## monoclinic Cu2SiS3
r²SCAN results
unit cell volume: 418.1 Å³
number of formula units Z: 4

## MnFe2Al3 [P4/mmm, no. 123]
PET-OMat-S (machine-learned potential) results
conventional cell volume (Z = 1): 73.11 Å³
volume per atom: 12.19 Å³

## La8As3SeS4 [R-3m]
r2SCAN+rVV10 results
cell volume V (hexagonal axes): 1304 Å³
number of formula units Z: 3

## In4AlSb5 [Imm2, no. 44]
PET-MAD-S 1.6+D3(BJ) (machine-learned potential) results
volume of the conventional unit cell: 664.9 Å³
number of formula units Z: 2

## sodium hexafluoroscandate [R-3, no. 148]
r2SCAN+rVV10 results
conventional cell volume (hexagonal axes): 823.8 Å³
number of formula units Z: 6

## HfTa2W3C6 [P4/mmm, no. 123]
optPBE-vdW results
conventional cell volume (Z = 1): 133.6 Å³

## ScCrP [P-62m, no. 189]
r²SCAN results
unit-cell volume (9 atoms): 135.6 Å³

## Ag2GeS3 [Cmc2_1, no. 36]
HSE06 results
unit-cell volume: 544.6 Å³
number of formula units Z: 4

## TiTaNb2N4 [P3m1, no. 156]
PBEsol results
volume of the unit cell: 81.33 Å³
number of atoms in the cell: 8

## Ga4Al3P2As5 [Imm2]
GFN1-xTB (tight binding) results
cell volume V (28 atoms): 632.1 Å³

## Pt3SnO8 [P2/m, no. 10]
r²SCAN results
cell volume V: 143.3 Å³
number of formula units Z: 1

## NbAu [Cmme, no. 67]
r²SCAN results
volume of the unit cell (8 atoms): 141.1 Å³